DFT-r2SCAN run on Y3ScZn2 in P4/mmm finished: E above hull = 46 meV per atom, cohesive energy (E_coh) = 3.45 eV atom⁻¹, D(EF) = 0.83 per eV per atom, unrenormalised electronic heat capacity coefficient = 11.70 mJ/(mol K²), D_calc = 4.89 g/cc
DFT-r2SCAN run on Mg2AgGa2 in P4/mbm finished: E above hull = 41 meV per atom, cohesive energy (E_coh) = 2.53 eV atom⁻¹, D(EF) = 0.30 per eV per atom, unrenormalised electronic heat capacity coefficient = 3.50 mJ/(mol K²), D_calc = 5.23 g/cc
r²SCAN+rVV10 run on Rb3Pb2NpSe6 in C2/m finished: E above hull = 0.0 meV per atom, cohesive energy (E_coh) = 3.70 eV atom⁻¹, D(EF) = 0.31 per eV per atom, unrenormalised electronic heat capacity coefficient = 8.6 mJ/(mol K²), D_calc = 5.99 g/cc, formation enthalpy with spin-orbit coupling = -1.177 eV atom⁻¹
DFT-r2SCAN run on LiCaMgGa in F-43m finished: E above hull = 0.0 meV per atom, cohesive energy (E_coh) = 2.36 eV atom⁻¹, D(EF) = 0.24 per eV per atom, unrenormalised electronic heat capacity coefficient = 2.28 mJ/(mol K²), D_calc = 2.73 g/cc
DFT-r2SCAN run on GdBe13 in Fm-3c finished: E above hull = 0.0 meV per atom, cohesive energy (E_coh) = 4.00 eV atom⁻¹, D(EF) = 0.17 per eV per atom, unrenormalised electronic heat capacity coefficient = 5.7 mJ/(mol K²), D_calc = 3.42 g/cc [lab value: density 3.363 g/cm³ (X-ray density)]
DFT-r2SCAN run on Ca3Rh2Zn9 in Immm finished: E above hull = 25 meV per atom, cohesive energy (E_coh) = 2.54 eV atom⁻¹, D(EF) = 0.44 per eV per atom, unrenormalised electronic heat capacity coefficient = 14.7 mJ/(mol K²), D_calc = 6.10 g/cc
DFT-r2SCAN run on ScTi2Cu6 in R-3m finished: E above hull = 76 meV per atom, cohesive energy (E_coh) = 4.19 eV atom⁻¹, D(EF) = 0.67 per eV per atom, unrenormalised electronic heat capacity coefficient = 14.13 mJ/(mol K²), D_calc = 7.04 g/cc
r²SCAN+rVV10 run on La4As2TeS in Imma finished: E above hull = 33 meV per atom, cohesive energy (E_coh) = 5.59 eV atom⁻¹, D(EF) = 0.38 per eV per atom, unrenormalised electronic heat capacity coefficient = 7.28 mJ/(mol K²), D_calc = 6.09 g/cc, formation enthalpy with spin-orbit coupling = -2.008 eV atom⁻¹
DFT-r2SCAN run on V2WCr in P4/mmm finished: E above hull = 43 meV per atom, cohesive energy (E_coh) = 5.20 eV atom⁻¹, D(EF) = 0.91 per eV per atom, unrenormalised electronic heat capacity coefficient = 8.60 mJ/(mol K²), D_calc = 10.28 g/cc, formation enthalpy with spin-orbit coupling = 0.002 eV atom⁻¹
DFT-r2SCAN run on YCo3Cu2 in P6/mmm finished: E above hull = 43 meV per atom, cohesive energy (E_coh) = 4.44 eV atom⁻¹, D(EF) = 0.44 per eV per atom, unrenormalised electronic heat capacity coefficient = 6.24 mJ/(mol K²), D_calc = 7.72 g/cc
DFT-r2SCAN run on Cu5Al2Si in I4/mmm finished: E above hull = 105 meV per atom, cohesive energy (E_coh) = 4.00 eV atom⁻¹, D(EF) = 0.27 per eV per atom, unrenormalised electronic heat capacity coefficient = 5.20 mJ/(mol K²), D_calc = 6.71 g/cc
DFT-r2SCAN run on TiRhAu4 in Cm finished: E above hull = 98 meV per atom, cohesive energy (E_coh) = 4.21 eV atom⁻¹, D(EF) = 0.61 per eV per atom, unrenormalised electronic heat capacity coefficient = 8.64 mJ/(mol K²), D_calc = 15.53 g/cc, formation enthalpy with spin-orbit coupling = -0.256 eV atom⁻¹
DFT-r2SCAN run on Hf2AuAl in Amm2 finished: E above hull = 53 meV per atom, cohesive energy (E_coh) = 5.41 eV atom⁻¹, D(EF) = 0.79 per eV per atom, unrenormalised electronic heat capacity coefficient = 7.48 mJ/(mol K²), D_calc = 12.52 g/cc, formation enthalpy with spin-orbit coupling = -0.507 eV atom⁻¹
DFT-r2SCAN run on Hf3Fe2Au in P4/mmm finished: E above hull = 91 meV per atom, cohesive energy (E_coh) = 5.57 eV atom⁻¹, D(EF) = 0.56 per eV per atom, unrenormalised electronic heat capacity coefficient = 7.86 mJ/(mol K²), D_calc = 13.7 g/cc, formation enthalpy with spin-orbit coupling = -0.286 eV atom⁻¹
DFT-r2SCAN run on Sc2IrSi2 in C2/m finished: E above hull = 42 meV per atom, cohesive energy (E_coh) = 5.96 eV atom⁻¹, D(EF) = 0.52 per eV per atom, unrenormalised electronic heat capacity coefficient = 6.10 mJ/(mol K²), D_calc = 6.59 g/cc, formation enthalpy with spin-orbit coupling = -1.050 eV atom⁻¹
DFT-r2SCAN run on Zn11In3 in Immm finished: E above hull = 96 meV per atom, cohesive energy (E_coh) = 1.58 eV atom⁻¹, D(EF) = 0.33 per eV per atom, unrenormalised electronic heat capacity coefficient = 10.9 mJ/(mol K²), D_calc = 7.26 g/cc